## Mg-Pt-Cu-Ga compound MgPtCuGa [F-43m]
PET-OMAD-S (machine-learned potential) results
volume of the unit cell: 229.3 Å³
number of formula units Z: 4

## indium aluminum gallium oxide InAlGa2O6 [R3]
DFT-LDA results
unit-cell volume (hexagonal axes, 30 atoms): 298.7 Å³

## CsYS2 [R-3m]
r²SCAN results
volume of the conventional unit cell (hexagonal axes, 12 atoms): 350.1 Å³

## Al4Nb4Si2C9 [P-3m1]
r²SCAN results
unit cell volume: 210.7 Å³
number of formula units Z: 1

## Mn-Pd-Au compound MnPd9Au2 [P4/mmm]
PET-OMat-S (machine-learned potential) results
conventional cell volume: 187.6 Å³
number of formula units Z: 1

## lithium copper vanadium sulfide LiCu2VS4 [P-42m]
DFT-LDA results
unit-cell volume (Z = 1): 156.9 Å³

## Zr-Cr-Mn-Pd compound Zr2CrMn2Pd13 [P-62m]
r²SCAN results
unit-cell volume: 277.9 Å³
number of atoms in the cell: 18

## manganese rhenium sulfide MnReS4 [P-1]
MACE-MPA-0+D3(BJ) (machine-learned potential) results
unit-cell volume (12 atoms): 210.1 Å³

## Ru2Na2Ge2B [I4/mmm]
r²SCAN results
cell volume (14 atoms): 248.9 Å³
volume per atom: 17.78 Å³

## Rh4La2CaNaO12 [Pm]
r²SCAN results
volume of the conventional unit cell: 235.4 Å³
number of formula units Z: 1

## Pb3GeSn2 [Imm2]
GGA-PBEsol results
cell volume V: 428.5 Å³
number of formula units Z: 2

## tantalum nickel germanide TaNiGe [P4/nmm]
MACE-MPA-0 (machine-learned potential) results
volume of the conventional unit cell: 87.92 Å³
number of atoms in the cell: 6

## ZrS2 (zirconium disulfide) [Fm-3m]
GFN1-xTB (tight binding) results
volume of the conventional unit cell (12 atoms): 244.9 Å³

## ZnHgSeTe [R3m]
DFT-LDA results
volume of the conventional unit cell (hexagonal axes, 12 atoms): 326.7 Å³

## TiIrRhAl [Imm2]
MACE-MPA-0 (machine-learned potential) results
volume of the conventional unit cell: 115.5 Å³
number of formula units Z: 2

## ZrSi4C2Ge3 [Imm2]
HISS results
cell volume: 335.6 Å³
number of atoms in the cell: 20
volume per atom: 16.78 Å³